DFT results

Pt6Si5 in P21/m, No. 11 | DFT-r2SCAN | total spin moment: 0.00 μB per formula unit
Ta2CrCo in I4/mmm, No. 139 | DFT-r2SCAN (remark: another spin order may be lower) | total spin moment: 1.11 μB/formula unit
CoNi4Al5 in P4/m, No. 83 | DFT-PBE | net magnetic moment: 0.30 μB/formula unit
LiMg2Al5Te10 in I-4, No. 82 | r2SCAN+rVV10 | magnetic moment per formula unit: 0.00 μB
Cr4Fe in I4/m | BLYP (remark: another spin order may be lower) | magnetic moment: 1.70 μB per formula unit
dwornikite (NiSO4·H2O) | B3LYP (remark: in its own antiferromagnetic order) | total magnetic moment per formula unit: 0.00 μB
VCoGa8 in P4/mmm | DFT-r2SCAN | M_tot: 0.00 μB per formula unit
MnAs in Fm-3m, No. 225 | DFT-PBE | magnetic moment per formula unit: 3.52 μB
B2 FeAl | DFT-HSE06 (remark: other calculations of this phase find no net moment) | total magnetic moment per formula unit: 0.86 μB
CuGaS2 in Pna21, No. 33 | DFT-PBE | net magnetic moment: 0.00 μB per formula unit
MnFe14Co in Cmmm, No. 65 | DFT-r2SCAN | M_tot: 42.63 μB per formula unit
SnTa4O11 in P2/c, No. 13 | DFT-HSE06 | net magnetic moment: 0.00 μB/formula unit
Mg2NbB6 in P6/mmm, No. 191 | DFT-r2SCAN | magnetic moment: 0.00 μB/formula unit
CdMnSe2 in Cm, No. 8 | PBE0 | magnetic moment: 0.00 μB per formula unit
PbFeC2O6 in R-3m, No. 166 | optB88-vdW (remark: another spin order may be lower) | total magnetic moment: 4.0 μB/formula unit
YNiNbO5 in C2/c, No. 15 | r2SCAN+U | total magnetic moment per formula unit: 0.00 μ_B